Formula  Space group  Functional  Result
C54 TiSi2  Fddd  GGA-PBEsol  cell volume 331.0 Å³; number of formula units Z 8; volume per atom 13.79 Å³
Pt7In3  C2/m  r²SCAN  unit-cell volume (Z = 2) 331.1 Å³; volume per atom 16.56 Å³
K2GaBiO4  P2/m  r²SCAN  cell volume V 118.7 Å³; number of atoms in the cell 8
W₂SiC  Imm2  PET-MAD-S 1.6 (machine-learned potential)  cell volume V 102.1 Å³; number of atoms in the cell 8
Sr₃In₄Al₂  Cm  r²SCAN  unit cell volume 1016 Å³; number of atoms in the cell 36
2H-VTe₂  -  r²SCAN+rVV10  unit cell volume (Z = 2) 155.8 Å³
Bi₆Cu₃S₁₀I  Pnma  LDA  unit cell volume (Z = 4) 1798 Å³
2H-WSSe  P6₃mc  GFN1-xTB (tight binding)  cell volume (6 atoms) 106.6 Å³
CuSbF₇  Imma  r²SCAN  volume of the conventional unit cell 564.5 Å³; number of atoms in the cell 36
KCu₄F₈  C2/m  r²SCAN+U  unit cell volume 426.4 Å³; number of atoms in the cell 26
Hf₂TeSe₅  Pm  r²SCAN+D3(BJ)  unit-cell volume 198.1 Å³; number of formula units Z 1
Mg₂HfZrO₆  R3  MACE-MPA-0 (machine-learned potential)  unit cell volume (hexagonal axes) 358.2 Å³; number of formula units Z 3; volume per atom 11.94 Å³
Cd₆SSe₃Te₂  P3m1  GGA-PBEsol  volume of the unit cell 280.1 Å³; number of atoms in the cell 12; volume per atom 23.34 Å³
Y₄Bi₃Sb  P2/c  r²SCAN+rVV10  cell volume V 491.8 Å³; number of formula units Z 2
MgCrCl₆  R3̄  MACE-MPA-0 (machine-learned potential)  volume of the unit cell (hexagonal axes) 536.8 Å³; number of formula units Z 3
Ca₄Ni₂O₇  Cmce  PBE+U  cell volume V 644.8 Å³; number of atoms in the cell 52